Simulation summary

With r2SCAN, we obtain for NiAu2Ga2 in P21/m (remark: metallic, and in good metals electrons carry most of the heat) a Pugh's ductility index (B/G) of 3.70, a longitudinal sound velocity of 3.75 km/s, a transverse speed of sound of 1.67 km/s, a v_m of 1.88 km/s, a Debye temp. of 223 K and a lower limit of lattice thermal conductivity of 0.62 W m-1 K-1. With r2SCAN, we obtain for orthorhombic MnNiGe in Pnma a worst-axis resistivity scaling figure of merit ρ_0 × λ of 21.3 ×10⁻¹⁶ Ω m² and a spin polarization of the current of 58 %. With r2SCAN, we obtain for Bi2Ca2O2Se3 in #12 a volume per atom of 23.1 Å^3/atom. Calculations on aluminum arsenide (111)A (F-43m) deposited on alumina(0001) (R-3c) with r2SCAN+rVV10 with HSE06 band edges yield a VBM of AlAs relative to Al2O3 of 3.10 eV and a CBM of AlAs relative to Al2O3 of -3.12 eV. Calculations on K3Se6Tm2Y in #12 with r2SCAN+rVV10 yield a volume per atom of 27.9 Å^3/atom. Calculations on Ag4Al3 in I4mm with AM05 (remark: doubtful) yield a DOS near E_F (about ±0.2 eV) of 0.390 states/eV per atom. Calculations on MoTe4Ti4 in #87 with r2SCAN yield a Mo NQCC (absolute value) of 8.89 MHz, a highest pure quadrupole resonance frequency of molybdenum of 2.67 MHz, a V_zz(Te) of 13.4 ×10²¹ V/m² and a η of the EFG at Te of 0.80. With r2SCAN, we obtain for HfSiS in P4/nmm an unscreened Drude ħω_p of 2.82 eV, a lowest bare plasma energy over all polarisations of 1.24 eV, a first (lowest) plasmon energy of 20.94 eV, a total solar absorptance of an opaque surface of 54 %, a daylight transmission at 10 nm thickness of 34 % and a hyperbolic window width of 0.35 eV. With r2SCAN, we obtain for Ca2EuSn4 in #71 a DOS near E_F (about ±0.2 eV) of 0.466 states/eV per atom, a spin polarization P close to the Fermi level of 18.49 %, a Hill-averaged shear modulus G_H of 16.43 GPa, an E_Hill of 43.18 GPa, a largest local magnetic moment (spin contribution) of 6.987 μB and a Hill-averaged Poisson ratio of 0.314. Calculations on the (001) face of Bi4O11Ta2 in #2 with band alignment (HSE06, as a correction to r2SCAN) (remark: about 1.2 eV less on a face of like energy) yield a HSE06 valence band offset (hole barrier) from InP of 1.94 eV. Calculations on Al5Sc2Zn in #55 with r2SCAN yield a V_zz(Sc) of 0.10 ×10²¹ V/m², a η of the EFG at Sc of 0.13, a Sc NQCC (absolute value) of 0.550 MHz, a highest pure quadrupole resonance frequency of scandium of 0.118 MHz, a V_zz(Zn) of 2.74 ×10²¹ V/m² and a η of the EFG at Zn of 0.04. Calculations on the (110) face of monoclinic GeMnO3 with r2SCAN+U yield a valence band maximum below the vacuum level of 5.94 eV. Calculations on Ta3Ru in Cmcm with r2SCAN yield a DOS at E_F with SOC of 0.45 per eV per atom and an E_coh (SOC) of 7.44 eV atom⁻¹. With r2SCAN, we obtain for a S substitutional on Cl (S_Cl) in a sheet of AsCaClZn (1 out of 8) (remark: doubtful) an electron work function of 5.19 eV. With r2SCAN, we obtain for Co2MnMo in #131 a volume per atom of 12.4 Å^3/atom. With r2SCAN, we obtain for Cs2O12ThW3 in #166 a computed bandgap of 2.53 eV. With r2SCAN, we obtain for Cu3Al in I4/mmm a rigidity modulus of 40.9 GPa, a Young modulus of 113 GPa, a Poisson's ratio ν of 0.38, a density of 7.50 g/cm3, a B of 152 GPa and a universal anisotropy of 12. When Cu3Al (bcc, Im-3m) is measured, the Young's modulus is 81.4 GPa (polycrystal, 873 K). With r2SCAN + SOC, we obtain for GeHg2O4 in #70 (remark: The undoped crystal's own electrons and holes change the coefficient by 10 μV/K or more up to 10¹⁸ per cm³ at 900 K, and the second set's often at heavier doping and lower temperature too. Those values hang on the gap, and on giving electrons and holes the same relaxation time. r2SCAN usually makes a gap too narrow. HSE06 gives these bands a gap of 2.47 eV) a S_undoped(900 K) of -761 μV K⁻¹. With HSE06 + SOC, we obtain for MgSe/InAs0.4375P0.5625 on InP(110) a VBM of MgSe relative to InAs0.4375P0.5625 of -1.695 eV, a computed band gap of MgSe of 3.533 eV and a computed band gap of InAs0.4375P0.5625 of 0.919 eV. With r2SCAN, we obtain for O6ScSr2V in #225 (remark: has imaginary modes; without LO-TO splitting) a maximum zone-center phonon frequency (no LO-TO splitting) of 833 cm⁻¹. Calculations on AgCuCdSiSe4 in I-4 (temperature: 300) with r2SCAN yield a r2SCAN BTE lattice thermal conductivity along c at 300 K of 1.10 W m-1 K-1. With r2SCAN+U, we obtain for La4Ti9Si4O30 in C2/m an incompressibility of 152 GPa. Calculations on GaMg15 in #187 with r2SCAN yield a worst-axis resistivity scaling figure of merit ρ_0 × λ of 14.1 ×10⁻¹⁶ Ω m². With rVV10, we obtain for GaN in #42 (remark: doubtful) a lattice parameter b of 6.362 Å.